| crystal | symmetry | case | method | remark | result |
|---|---|---|---|---|---|
| Ag2BeGeSe4 | I-4 | Ge on Se's site, in the growth that favours it most | r2SCAN with HSE06 band edges | - | formation energy (charge +3, Fermi level at VBM) 2.28 eV; formation energy (charge +2, Fermi level at VBM) 1.61 eV; formation energy (charge 0, Fermi level at VBM) 1.96 eV; formation energy (charge -1, Fermi level at VBM) 3.10 eV; formation energy (charge -2, Fermi level at VBM) 4.99 eV |
| Th3P4-type Zr$_3$N$_4$ | - | nitrogen vacancy (V$_{\mathrm{N}}$), μ$_i$ fixed by the host's decomposition phases | r2SCAN with HSE06 band edges | further charges may be stable | formation energy (charge +3, Fermi level at VBM) -0.36 eV; formation energy (charge +2, Fermi level at VBM) 0.30 eV; formation energy (charge +1, Fermi level at VBM) 1.25 eV; formation energy (charge 0, Fermi level at VBM) 2.80 eV |